HSEsol gives Sc2OsPd in P4/mmm, No. 123 a density of states within about 0.2 eV of the Fermi level of 0.218 states/eV per atom, a shear modulus (Hill average) of 74.75 GPa, a Young's modulus (Hill average) of 192.7 GPa, an elastic constant C11 of 280.1 GPa, an elastic constant C12 of 99.60 GPa and an elastic constant C13 of 93.82 GPa.
AM05 predicts that BaGa4Zn3 in P4/mmm, No. 123 has a density of states within about 0.2 eV of the Fermi level of 0.401 states/eV per atom.